{"formula": "wurtzite BeS", "case": "+1.5% biaxial strain in the (11-20) plane", "xc": "GGA-PBEsol", "volume [Å³/atom]": 14.5}